First-principles data

GGA-PBEsol gives Mn<sub>2</sub>S<sub>3</sub> (space group R-3c) a unit cell volume (hexagonal axes) of 434.5 Å³ and a number of formula units Z of 6.
rigid-ion Morse (force field) gives K2NiF4-type SnBa<sub>2</sub>O<sub>4</sub> a unit cell volume of 229.1 Å³ and a number of atoms in the cell of 14.